[r2SCAN] VFeIr6 (space group P4/mmm): NN Ir–Ir separation = 2.67 Å, V–Ir nearest-neighbor distance = 2.67 Å, Fe–Ir nearest-neighbor distance = 2.69 Å
[r2SCAN] Mg₃NbRh₄ (space group Pmmm): Nb–Rh nearest-neighbor distance = 2.58 Å, Mg–Rh nearest-neighbor distance = 2.63 Å
[r²SCAN+rVV10] C5H8N12O5 (space group P-1): H–N nearest-neighbor distance = 1.03 Å, O–N nearest-neighbor distance = 1.22 Å, C–N nearest-neighbor distance = 1.31 Å, NN N–N separation = 1.31 Å, C–O nearest-neighbor distance = 1.36 Å
[r2SCAN] Mg₂Ge (space group P-62m): Mg–Ge nearest-neighbor distance = 2.67 Å
[r2SCAN] CoPd₅Cu₂ (space group I4/mmm): Co–Pd nearest-neighbor distance = 2.67 Å, Pd–Cu nearest-neighbor distance = 2.67 Å, NN Pd–Pd separation = 2.67 Å
[r²SCAN+rVV10] Sr3CrP3 (space group Cmce): Cr–P nearest-neighbor distance = 2.34 Å, Sr–P nearest-neighbor distance = 3.00 Å
[r2SCAN] Ni15CuGe4 (space group P4/mmm): Ni–Ge nearest-neighbor distance = 2.47 Å, Ni–Cu nearest-neighbor distance = 2.48 Å, NN Ni–Ni separation = 2.48 Å
[r2SCAN] ScTi2Zn6 (space group P6/mmm): NN Zn–Zn separation = 2.41 Å, Ti–Zn nearest-neighbor distance = 2.87 Å, Sc–Zn nearest-neighbor distance = 2.90 Å
[r2SCAN] NbCoAu (space group I4mm): Nb–Co nearest-neighbor distance = 2.62 Å, Nb–Au nearest-neighbor distance = 2.72 Å
[r2SCAN] KNaMnH₉ (space group Pnma): Mn–H nearest-neighbor distance = 1.51 Å, Na–H nearest-neighbor distance = 2.34 Å, K–H nearest-neighbor distance = 2.70 Å
[r2SCAN] Ba8PdPt2In (space group P2/m): Ba–Pd nearest-neighbor distance = 3.13 Å, Ba–Pt nearest-neighbor distance = 3.13 Å, Ba–In nearest-neighbor distance = 3.45 Å
[r²SCAN+rVV10] CsRhGe (space group P4/nmm): Rh–Ge nearest-neighbor distance = 2.43 Å, Cs–Ge nearest-neighbor distance = 3.61 Å
[r2SCAN] Ba3SrTa2O9 (space group P63/mmc): Ta–O nearest-neighbor distance = 1.88 Å, Sr–O nearest-neighbor distance = 2.43 Å, Ba–O nearest-neighbor distance = 2.78 Å
[r²SCAN+U] Sr₃ZnNiO₆ (space group R-3c): Ni–O nearest-neighbor distance = 1.90 Å, Zn–O nearest-neighbor distance = 2.16 Å, Sr–O nearest-neighbor distance = 2.51 Å
[r²SCAN+U] LiTlNpBr5 (space group C2/c): Li–Br nearest-neighbor distance = 2.52 Å, Np–Br nearest-neighbor distance = 2.90 Å, Tl–Br nearest-neighbor distance = 3.31 Å
[r²SCAN+U] Mg30CoSnO32 (space group P4/mmm): Mg–O nearest-neighbor distance = 1.95 Å, Co–O nearest-neighbor distance = 1.96 Å, Sn–O nearest-neighbor distance = 2.28 Å
[r2SCAN] LaPdPtGa₂ (space group P4/nmm): Pt–Ga nearest-neighbor distance = 2.49 Å, Pd–Ga nearest-neighbor distance = 2.52 Å, La–Ga nearest-neighbor distance = 3.32 Å
[r²SCAN+rVV10] HfSnTe3 (space group Pnma): Hf–Te nearest-neighbor distance = 2.87 Å, Sn–Te nearest-neighbor distance = 2.92 Å
[r2SCAN] Nb₁₂Sn₃Te (space group Pmmm): NN Nb–Nb separation = 2.60 Å, Nb–Te nearest-neighbor distance = 2.94 Å, Nb–Sn nearest-neighbor distance = 2.95 Å
[r²SCAN+rVV10] K2PtTe2 (space group Immm): Pt–Te nearest-neighbor distance = 2.65 Å, K–Te nearest-neighbor distance = 3.48 Å
[r2SCAN] Y3MgAg4 (space group P4/mmm): Mg–Ag nearest-neighbor distance = 3.05 Å, Y–Ag nearest-neighbor distance = 3.05 Å
[r²SCAN+rVV10] Tl₂USnTe₄ (space group P2/m): U–Te nearest-neighbor distance = 3.03 Å, Sn–Te nearest-neighbor distance = 3.15 Å, Tl–Te nearest-neighbor distance = 3.38 Å
[r²SCAN+U] TiV₃O₈ (space group Cc): V–O nearest-neighbor distance = 1.65 Å, Ti–O nearest-neighbor distance = 1.73 Å
[r²SCAN+rVV10] C₈H₁₂N₂O₄ (space group P-1): H–O nearest-neighbor distance = 1.02 Å, C–H nearest-neighbor distance = 1.08 Å, C–O nearest-neighbor distance = 1.22 Å, C–N nearest-neighbor distance = 1.33 Å